First-principles data

| formula | symmetry | method | result |
|---|---|---|---|
| Cd2SeTe | R3m, no. 160 | mBEEF | unit cell volume (hexagonal axes) 387.5 Å³; number of formula units Z 3 |
| CsCl-type ScAl | - | r²SCAN | unit cell volume 38.28 Å³; number of atoms in the cell 2 |
| VFe4Co | P4/mmm, no. 123 | r²SCAN | unit cell volume (6 atoms) 71.10 Å³ |
| Ca3Ag2Si4O14 | C2/c, no. 15 | r²SCAN | unit cell volume 1154 Å³; number of formula units Z 4; volume per atom 12.54 Å³ |
| GeSiO4 | Cmmm, no. 65 | GGA-PBEsol | unit cell volume 103.0 Å³; number of atoms in the cell 12; volume per atom 8.579 Å³ |
| CdAlSbS | R3m, no. 160 | r2SCAN+rVV10 | unit cell volume (hexagonal axes, 12 atoms) 324.0 Å³ |
| Ba5Bi2O2 | P4/mmm, no. 123 | HSEsol | unit cell volume (9 atoms) 298.3 Å³; volume per atom 33.14 Å³ |
| K2TlBiCl6 | P21/c | r2SCAN+rVV10 | unit cell volume 620.4 Å³; number of formula units Z 2; volume per atom 31.02 Å³ |
| SnHf2S5Te | P3m1, no. 156 | rev-vdW-DF2 | unit cell volume (9 atoms) 208.2 Å³ |
| Al3InN4 | Pm-3m | GGA-PBE | unit cell volume 79.21 Å³; number of atoms in the cell 8 |
| AlInP2 | Pmn2_1, no. 31 | LAK | unit cell volume 188.3 Å³; number of atoms in the cell 8 |
| BaSrZn2SiSn | P3m1, no. 156 | r²SCAN | unit cell volume 166.3 Å³; number of formula units Z 1 |
| Sn2P2O7 | I4_1md, no. 109 | r²SCAN | unit cell volume 1739 Å³; number of atoms in the cell 44 |
| B2 AlCo | - | GGA-PBEsol | unit cell volume 22.49 Å³; number of formula units Z 1 |
| CsSiBr3 | R-3m, no. 166 | r2SCAN+rVV10 | unit cell volume (hexagonal axes) 1166 Å³; number of atoms in the cell 30 |
| Tl3Fe3V2O11 | P1, no. 1 | r²SCAN | unit cell volume (19 atoms) 299.6 Å³; volume per atom 15.77 Å³ |
| Ti3V2Si3 | P6_3/mcm, no. 193 | GGA-PBE | unit cell volume (Z = 2) 230.6 Å³ |
| La2RuAlO6 | R-3, no. 148 | GGA-PBEsol | unit cell volume (hexagonal axes) 345.0 Å³; number of atoms in the cell 30; volume per atom 11.50 Å³ |
| Ta4Nb5 | P-3m1, no. 164 | r²SCAN | unit cell volume (Z = 1) 162.1 Å³ |
| ZrTiPd2Cu2In2 | P-4m2 | HSE03+SOC | unit cell volume 132.1 Å³; number of atoms in the cell 8; volume per atom 16.51 Å³ |
| LiSeO3F | C2/m | SevenNet-l3i5+D3(BJ) (machine-learned potential) | unit cell volume (24 atoms) 332.4 Å³; volume per atom 13.85 Å³ |
| antiperovskite Ca3NBi | Pm-3m | GGA-PBEsol | unit cell volume 114.0 Å³; number of atoms in the cell 5 |
| MgB2GeN4 | I-42m | TM | unit cell volume 135.4 Å³; number of atoms in the cell 16 |
| NaInTe2O8 | C2/m, no. 12 | r²SCAN | unit cell volume 329.0 Å³; number of atoms in the cell 24 |
| LuGa2AlO6 | Cm, no. 8 | GGA-PBEsol | unit cell volume 231.9 Å³; number of formula units Z 2 |
| Rb2KNaAu4Se2S2 | Imm2, no. 44 | HSE | unit cell volume 751.0 Å³; number of formula units Z 2; volume per atom 31.29 Å³ |
| Al2O3 | P6_3/mmc, no. 194 | r²SCAN | unit cell volume (10 atoms) 90.15 Å³; volume per atom 9.015 Å³ |
| BaAu | Cmcm | r²SCAN | unit cell volume 269.7 Å³; number of formula units Z 4 |
| orthorhombic NdGaO3 | - | r²SCAN | unit cell volume (20 atoms) 231.4 Å³ |
| Ni3Cu2Ga8 | Cmmm, no. 65 | r²SCAN | unit cell volume (26 atoms) 372.3 Å³; volume per atom 14.32 Å³ |
| Na3CeRh2Se6 | C2/m | r²SCAN | unit cell volume 538.3 Å³; number of atoms in the cell 24 |
| RhCuAl2 | P4mm, no. 99 | GGA-PBEsol | unit cell volume 54.18 Å³; number of formula units Z 1 |